Crystal & Symmetry & Method & Result \\
\hline
tetragonal SrPdSn3 & I4mm & r2SCAN & shear elastic modulus 19.7 GPa; Young's modulus 53.7 GPa; Poisson's ratio (μ) 0.36; volumetric mass density 6.94 g cm⁻³; bulk modulus 63.7 GPa; universal anisotropy index A^U 0.16 \\
SnSbSe & Pnna & HSE06 & computed direct gap Eg,dir 1.649 eV \\